Calculations on Al1 Mg1 Rh1 Ti1 (F-43m) with r²SCAN yield a wavenumber of the most intense infrared band of 181 cm^-1, an IR intensity of the most intense mode of 2127 km/mol, a total IR intensity of 2136 km/mol and a highest polar LO phonon frequency of 369 cm^-1.

With r2SCAN+U and HSE06, we obtain for CaMg6VO8 (P4/mmm) a wavenumber of the most intense infrared band of 312 cm^-1, an IR intensity of the most intense mode of 4607 km/mol, a total IR intensity of 9876 km/mol and a highest polar LO phonon frequency of 724 cm^-1.